{"compound": "rhombohedral Pt2NiAl4", "space_group": "R-3m", "method": "LAK", "conventional cell volume (hexagonal axes, 21 atoms) [Å³]": 314.2, "volume per atom [Å³]": 14.96}
{"compound": "monoclinic GeSiO4", "space_group": "P2_1/c", "method": "MACE-MPA-0+D3(BJ) (machine-learned potential)", "conventional cell volume [Å³]": 104.6, "number of atoms in the cell": 12}
{"compound": "CsLiTa2O6", "space_group": "Fm-3m", "method": "GGA-PBEsol", "conventional cell volume [Å³]": 518.9, "number of formula units Z": 4}
{"compound": "rhombohedral FrLaO2", "space_group": "R-3m", "method": "r²SCAN", "conventional cell volume (hexagonal axes, 12 atoms) [Å³]": 263.0}
{"compound": "cubic PbI2", "space_group": "Fm-3m", "method": "r2SCAN+rVV10", "conventional cell volume (12 atoms) [Å³]": 485.6}
{"compound": "Y5SbBi4", "space_group": "Immm", "method": "HSE", "conventional cell volume (Z = 2) [Å³]": 619.8}
{"compound": "monoclinic FePt3Au2", "space_group": "C2/m", "method": "EAM (force field)", "conventional cell volume (Z = 2) [Å³]": 178.1}
{"compound": "Al4PAsSb2", "space_group": "P3m1", "method": "HSE", "conventional cell volume [Å³]": 202.6, "number of formula units Z": 1}
{"compound": "CaPd5Bi2", "space_group": "Immm", "method": "r²SCAN", "conventional cell volume (16 atoms) [Å³]": 322.4}
{"compound": "Mg3BN3", "space_group": "P4/mmm", "method": "rMS-RPBEl", "conventional cell volume (Z = 1) [Å³]": 77.05}
{"compound": "monoclinic Te6S3O20", "space_group": "Pm", "method": "r2SCAN+D4", "conventional cell volume (58 atoms) [Å³]": 864.2}
{"compound": "tetragonal LiBa4Ga5Se12", "space_group": "P-42_1c", "method": "SCAN", "conventional cell volume (Z = 2) [Å³]": 1228}
{"compound": "cubic Mg4Zr4Pd3AuIn4", "space_group": "P-43m", "method": "GGA-PBEsol", "conventional cell volume [Å³]": 305.8, "number of atoms in the cell": 16}
{"compound": "LaCuZnSb2", "space_group": "P3m1", "method": "r²SCAN", "conventional cell volume [Å³]": 127.5, "number of formula units Z": 1}
{"compound": "tetragonal ZrAl8", "space_group": "I4/mmm", "method": "PET-OMat-S (machine-learned potential)", "conventional cell volume (Z = 2) [Å³]": 308.6}
{"compound": "orthorhombic LaPu2H8", "space_group": "Immm", "method": "r²SCAN", "conventional cell volume (Z = 2) [Å³]": 239.4}